First-principles data

DFT (PBEsol) predicts that SrSF6 (C2) has a frequency of the lowest Γ-point optical mode (negative values denote imaginary frequencies) of 52.34 1/cm, a direction-averaged optical dielectric constant of 2.365 and a n∞ (orientational average) of 1.538.